At the PET-OMat-S (machine-learned potential) level, tetragonal HfRh6Sc (P4/mmm, No. 123) shows a cell volume (8 atoms) of 121.6 Å³.
At the DFT (r2SCAN) level, orthorhombic B4ScTi (Immm, No. 71) shows a cell volume (Z = 2) of 110.9 Å³.
At the hybrid DFT (HSE06) level, cubic CCs2F6 (Fm-3m, No. 225) shows a cell volume of 684.4 Å³, a number of formula units Z of 4 and a volume per atom of 19.01 Å³.
At the DFT-PBE level, DyHTe (P-6m2) shows a cell volume of 58.41 Å³, a number of atoms in the cell of 3 and a volume per atom of 19.47 Å³.
At the DFT (r2SCAN) level, tetragonal HfLi2Ti (P4mm, No. 99) shows a cell volume of 79.37 Å³, a number of formula units Z of 1 and a volume per atom of 19.84 Å³.
At the DFT-PBEsol level, tetragonal BaO6SnTi2 (P4/mmm, No. 123) shows a cell volume (10 atoms) of 121.9 Å³.
According to optB88-vdW, NaLaIn2Cl6 (R3) has a cell volume (hexagonal axes) of 902.6 Å³, a number of atoms in the cell of 30 and a volume per atom of 30.09 Å³.
According to DFT (LDA), trigonal AlAs3In3P (P3m1, No. 156) has a cell volume (8 atoms) of 204.6 Å³ and a volume per atom of 25.57 Å³.
According to DFT (r2SCAN), ScIrSbTe5 (P21/m) has a cell volume of 943.4 Å³, a number of formula units Z of 4 and a volume per atom of 29.48 Å³.
At the PET-OMAD-S (machine-learned potential) level, Hf3ZrBi2P2 (P3m1) shows a cell volume of 167.0 Å³ and a number of atoms in the cell of 8.
At the r²SCAN+rVV10 level, trigonal InSe6Ti3 (P-3m1, No. 164) shows a cell volume (10 atoms) of 223.9 Å³ and a volume per atom of 22.39 Å³.
According to PET-OMat-S (machine-learned potential), BaSrZr2O6 (P4/mmm) has a cell volume (10 atoms) of 148.6 Å³.